Calculated properties

Ba-Ca-Mg-Sn compound BaCa$_2$Mg$_2$Sn$_2$ (space group R$\bar{3}$m, No. 166); DFT (r2SCAN); electric field gradient (EFG) V$_{zz}$ at tin nuclei -4.93 ×10²¹ V/m²; η of the EFG at Sn 0.00
ErGa2 (space group P6/mmm); DFT (r2SCAN); electric field gradient (EFG) V$_{zz}$ at gallium nuclei 0.60 ×10²¹ V/m²; η of the EFG at Ga 0.00; Ga quadrupolar coupling constant C$_Q$ (absolute value) 2.49 MHz; highest-frequency Ga NQR line 1.24 MHz
manganese palladium germanide Mn$_3$Pd$_4$Ge (space group I4/mmm, No. 139); DFT (r2SCAN); electric field gradient (EFG) V$_{zz}$ at palladium nuclei -4.64 ×10²¹ V/m²; η of the EFG at Pd 0.78; Pd quadrupolar coupling constant C$_Q$ (absolute value) 74.0 MHz; highest-frequency Pd NQR line 20.3 MHz; electric field gradient (EFG) V$_{zz}$ at germanium nuclei 0.93 ×10²¹ V/m²; η of the EFG at Ge 0.00
Ti$_3$CSe (space group Cmcm, No. 63); DFT (r2SCAN); electric field gradient (EFG) V$_{zz}$ at carbon nuclei -0.58 ×10²¹ V/m²; η of the EFG at C 0.06; electric field gradient (EFG) V$_{zz}$ at selenium nuclei -7.76 ×10²¹ V/m²; η of the EFG at Se 0.73
K$_5$AuO$_2$At$_2$ (space group Pbam, No. 55); r2SCAN+rVV10; electric field gradient (EFG) V$_{zz}$ at oxygen nuclei 10.8 ×10²¹ V/m²; η of the EFG at O 0.03; O quadrupolar coupling constant C$_Q$ (absolute value) 6.66 MHz; highest-frequency O NQR line 2.00 MHz; electric field gradient (EFG) V$_{zz}$ at astatine nuclei 5.77 ×10²¹ V/m²
palladium zinc silicide Pd$_6$Zn$_5$Si (space group Immm, No. 71); DFT (r2SCAN); electric field gradient (EFG) V$_{zz}$ at silicon nuclei -0.84 ×10²¹ V/m²; η of the EFG at Si 0.36
Li$_2$CdGeBr$_6$ (space group R3, No. 146); r2SCAN+rVV10; electric field gradient (EFG) V$_{zz}$ at cadmium nuclei 0.94 ×10²¹ V/m²; η of the EFG at Cd 0.00; electric field gradient (EFG) V$_{zz}$ at germanium nuclei 0.41 ×10²¹ V/m²; η of the EFG at Ge 0.00; Ge quadrupolar coupling constant C$_Q$ (absolute value) 1.93 MHz; highest-frequency Ge NQR line 0.321 MHz
indium telluride In$_5$Te (space group Cm, No. 8); DFT (r2SCAN); electric field gradient (EFG) V$_{zz}$ at tellurium nuclei 7.93 ×10²¹ V/m²; η of the EFG at Te 0.89
Y4Ir7Sn6 (space group Im-3m); DFT (r2SCAN); electric field gradient (EFG) V$_{zz}$ at yttrium nuclei 14.4 ×10²¹ V/m²; η of the EFG at Y 0.00; electric field gradient (EFG) V$_{zz}$ at tin nuclei 0.78 ×10²¹ V/m²; η of the EFG at Sn 0.00
Zn$_4$SiS$_6$ (space group Cc, No. 9); DFT (r2SCAN); electric field gradient (EFG) V$_{zz}$ at silicon nuclei 0.61 ×10²¹ V/m²; η of the EFG at Si 0.06
cesium silver selenide CsAg$_3$Se$_2$ (space group C2/m, No. 12); r2SCAN+rVV10; electric field gradient (EFG) V$_{zz}$ at cesium nuclei -5.61 ×10²¹ V/m²; η of the EFG at Cs 0.08; Cs quadrupolar coupling constant C$_Q$ (absolute value) 0.466 MHz; highest-frequency Cs NQR line 0.100 MHz
FePtSbO$_6$ (space group P$\bar{3}$1c, No. 163); r2SCAN+U; electric field gradient (EFG) V$_{zz}$ at iron nuclei -0.24 ×10²¹ V/m²; η of the EFG at Fe 0.00; electric field gradient (EFG) V$_{zz}$ at antimony nuclei 5.93 ×10²¹ V/m²; η of the EFG at Sb 0.00; Sb quadrupolar coupling constant C$_Q$ (absolute value) 77.9 MHz; highest-frequency Sb NQR line 23.4 MHz